DFT results

* monoclinic Sc₆Se₅ in C2/m: HSE (remark: doubtful: it includes the strain energy of another functional's geometry) formation energy -1.57 eV atom⁻¹
* trigonal KErSnBr₆ in P312: r²SCAN+rVV10 formation energy -1.66 eV atom⁻¹